DFT results

[DFT (r2SCAN)] Ag2Li2TiS4 (I-42m), +2% uniaxial strain along [001], other dimensions held: strong-absorption onset (α = 10 μm⁻¹) = 2.516 eV, reflectivity R(λ = 589 nm) = 23.82 %, refractive index at a wavelength of 589 nm = 2.907, extinction coefficient κ (λ = 589 nm) = 0.001, refractive index at a wavelength of 193 nm = 1.982, extinction coefficient κ (λ = 193 nm) = 1.023
[r2SCAN+rVV10] Ge2STe (Pm): strong-absorption onset (α = 10 μm⁻¹) = 0.932 eV, reflectivity R(λ = 589 nm) = 43.53 %, extinction coefficient κ (λ = 589 nm) = 1.306, refractive index at a wavelength of 193 nm = 1.145, extinction coefficient κ (λ = 193 nm) = 2.287
[DFT (PBEsol)] Mg₂AgGaS₄ (Fmm2, orthorhombic): strong-absorption onset (α = 10 μm⁻¹) = 3.128 eV, reflectivity R(λ = 589 nm) = 20.95 %, refractive index at a wavelength of 589 nm = 2.688, extinction coefficient κ (λ = 589 nm) = 0.012, refractive index at a wavelength of 193 nm = 2.647, extinction coefficient κ (λ = 193 nm) = 1.632
[TASK] Li2SrPbP2 (P-3m1): strong-absorption onset (α = 10 μm⁻¹) = 2.132 eV, reflectivity R(λ = 589 nm) = 41.51 %, refractive index at a wavelength of 589 nm = 4.587, extinction coefficient κ (λ = 589 nm) = 0.394, refractive index at a wavelength of 193 nm = 1.322, extinction coefficient κ (λ = 193 nm) = 1.452